First-principles data

Na2YGaS4 [I-4] | PBEsol (remark: doubtful: it relaxed to a cell whose proportions differ from the given one's by over 8%) | volume of the unit cell: 406.1 Å³ | number of atoms in the cell: 16
2H-aluminum nitride | RPBE | cell volume (Z = 2): 42.95 Å³
NiSi2 [Fm-3m] | PBE | unit cell volume: 161.3 Å³ | number of atoms in the cell: 12 | volume per atom: 13.44 Å³
BaPdSi2O6 [I4/mmm] | r²SCAN+rVV10 | volume of the unit cell (40 atoms): 563.6 Å³